DFT results

crystal & symmetry & case & method & result \\
\hline
monoclinic ordered SrSe$_{0.25}$S$_{0.75}$ & C2/m, no. 12 & - & AMSET without the carriers' screening of phonons (r2SCAN's bands fitted to HSE06's, with spin-orbit coupling) & electron mobility at 900 K (AMSET) 8 cm²/Vs; n-type PF_max at 900 K calculated with AMSET 9.9 μW/(cm K²); thermoelectric power from AMSET for 10¹⁹ electrons/cm³ at 900 K -436 μV K⁻¹; peak n-type ZT at 900 K with an assumed lattice thermal conductivity 0.56; μ$_{e}$ (AMSET, 900 K, second-best axis) 8 cm²/Vs; polar optical phonon scattering rate of electrons in the pure crystal at 900 K 488.3 per ps \\
monoclinic NaInCl$_{3}$ & P2$_{1}$, no. 4 & temperature: 900, bands: hse06, carriers: electrons, doping: 19 & AMSET without the carriers' screening of phonons (r2SCAN's bands fitted to HSE06's, with spin-orbit coupling) & electron mobility at 900 K (AMSET) 0.0 cm²/Vs; μ$_{e}$ (AMSET, 900 K, second-best axis) 0.0 cm²/Vs; relative contribution of polar optical phonons to electron scattering in the pure crystal at 900 K 99 %; polar optical phonon scattering rate of electrons in the pure crystal at 900 K 2339.9 per ps; electron mobility at n = 10¹⁹ cm⁻³ and 900 K (AMSET) 0.0 cm²/Vs; electron conductivity σ$_{n}$ at 900 K (10¹⁹ electrons/cm³, AMSET) 1 S/cm \\
tetragonal Al$_{2}$SbSe$_{4}$ & P4/nnc, no. 126 & - & AMSET without the carriers' screening of phonons (r2SCAN's bands fitted to HSE06's, with spin-orbit coupling) & electron mobility at 900 K (AMSET) 1 cm²/Vs; n-type PF_max at 900 K calculated with AMSET 1.4 μW/(cm K²); thermoelectric power from AMSET for 10¹⁹ electrons/cm³ at 900 K -537 μV K⁻¹; peak n-type ZT at 900 K with an assumed lattice thermal conductivity 0.12; μ$_{e}$ (AMSET, 900 K, second-best axis) 1 cm²/Vs; polar optical phonon scattering rate of electrons in the pure crystal at 900 K 738.0 per ps \\